Ag1 Ba3 Cu17 P6 (space group C2/m, No. 12) by r2SCAN -> NN Cu–P separation 2.28 Å, nearest-neighbour Cu–Cu distance 2.47 Å, NN Cu–Ag separation 2.66 Å, NN Ba–P separation 3.36 Å